1. monoclinic lead cadmium zinc fluoride (PbCd2ZnF8) (space group P2/m, monoclinic): DFT (r2SCAN) hull distance 64 meV atom⁻¹, cohesive energy per atom 3.60 eV/atom, density 5.95 g/cm^3, ΔHf (incl. SOC) -2.441 eV/atom
2. rhombohedral nickel manganese iodide (NiMnI4) (space group R-3m, rhombohedral): r²SCAN+U+rVV10 hull distance 9 meV atom⁻¹, density 5.40 g/cm^3, ΔHf (incl. SOC) -0.539 eV/atom
3. NaCaTlSn (space group F-43m): DFT (r2SCAN) hull distance 30 meV atom⁻¹, cohesive energy per atom 2.55 eV/atom, density 5.78 g/cm^3, ΔHf (incl. SOC) -0.437 eV/atom
4. monoclinic MgWTe3O12 (space group P2, monoclinic): DFT (r2SCAN) hull distance 123 meV atom⁻¹, cohesive energy per atom 4.44 eV/atom, density 5.63 g/cm^3, ΔHf (incl. SOC) -1.444 eV/atom
5. orthorhombic CdSbCl (space group Ima2, orthorhombic): r²SCAN+rVV10 hull distance 74 meV atom⁻¹, cohesive energy per atom 2.48 eV/atom, density 5.24 g/cm^3, ΔHf (incl. SOC) -0.665 eV/atom
6. monoclinic lithium yttrium uranium telluride (Li3YU2Te6) (space group C2/m, monoclinic): r²SCAN+rVV10 hull distance 18 meV atom⁻¹, cohesive energy per atom 4.27 eV/atom, density 6.37 g/cm^3, ΔHf (incl. SOC) -1.224 eV/atom
7. triclinic silver copper chloride (AgCu2Cl6) (space group P-1, triclinic): r²SCAN+rVV10 hull distance 16 meV atom⁻¹, cohesive energy per atom 2.86 eV/atom, density 3.76 g/cm^3
8. alpha-LiFe5O8: r²SCAN+U hull distance 0.0 meV atom⁻¹, density 4.74 g/cm^3; vs expt.: density = 4.752 g/cm³ (inverse spinel)
9. monoclinic cesium sodium thallium oxide (Cs2Na3TlO4) (space group P2_1/c, monoclinic): DFT (r2SCAN) hull distance 0.0 meV atom⁻¹, cohesive energy per atom 3.11 eV/atom, density 5.23 g/cm^3, ΔHf (incl. SOC) -1.303 eV/atom
10. NiGeTaO6 (space group P42nm): r²SCAN+U hull distance 99 meV atom⁻¹, density 7.36 g/cm^3, ΔHf (incl. SOC) -2.085 eV/atom
11. Cs2NaBAs2 (space group C2/m): r²SCAN+rVV10 hull distance 17 meV atom⁻¹, cohesive energy per atom 3.03 eV/atom, density 3.72 g/cm^3
12. monoclinic KScSiSe4 (space group P2_1/m, monoclinic): r²SCAN+rVV10 hull distance 31 meV atom⁻¹, cohesive energy per atom 4.25 eV/atom, density 3.88 g/cm^3
13. orthorhombic indium chromium fluoride (InCrF5) (space group Immm, orthorhombic): r²SCAN+U hull distance 133 meV atom⁻¹, density 4.09 g/cm^3
14. hexagonal HoHSe (space group P-6m2, hexagonal): DFT (r2SCAN) (remark: 4f levels left out) hull distance 0.0 meV atom⁻¹, density 8.36 g/cm^3
15. hexagonal Li3Sr2C6O6N6F (space group P6_3/m, hexagonal): DFT (r2SCAN) hull distance 2 meV atom⁻¹, cohesive energy per atom 5.66 eV/atom, density 3.14 g/cm^3
16. monoclinic CaFe3O(PO4)3 (space group P2_1/m, monoclinic): r²SCAN+U hull distance 0.0 meV atom⁻¹, density 3.52 g/cm^3
17. monoclinic lithium barium cerium oxide (Li2Ba2CeO5) (space group C2/m, monoclinic): DFT (r2SCAN) hull distance 1 meV atom⁻¹, cohesive energy per atom 5.41 eV/atom, density 5.61 g/cm^3
18. trigonal francium cerium fluoride (Fr2CeF6) (space group P-3m1, trigonal): r²SCAN+U hull distance 0.0 meV atom⁻¹, density 5.89 g/cm^3
19. orthorhombic ZnNiMoO(PO4)2 (space group Pnma, orthorhombic): r²SCAN+U hull distance 69 meV atom⁻¹, density 4.20 g/cm^3
20. B3S3Br3 (space group P21/c): r²SCAN+rVV10 hull distance 0.0 meV atom⁻¹, cohesive energy per atom 4.17 eV/atom, density 2.76 g/cm^3
21. Y4Se5S (space group C2/m): r²SCAN+rVV10 hull distance 93 meV atom⁻¹, cohesive energy per atom 5.54 eV/atom, density 4.68 g/cm^3
22. triclinic Tl2SbCl3F2 (space group P-1, triclinic): r²SCAN+rVV10 hull distance 5 meV atom⁻¹, cohesive energy per atom 3.29 eV/atom, density 5.73 g/cm^3, ΔHf (incl. SOC) -1.581 eV/atom
23. monoclinic sodium rhenium sulfide (Na2Re3S6) (space group C2/c, monoclinic): DFT (r2SCAN) hull distance 0.0 meV atom⁻¹, cohesive energy per atom 4.74 eV/atom, density 5.96 g/cm^3, ΔHf (incl. SOC) -0.849 eV/atom
24. monoclinic RbNp(SO4)2 (space group P2_1/c, monoclinic): r²SCAN+U hull distance 0.0 meV atom⁻¹, density 4.93 g/cm^3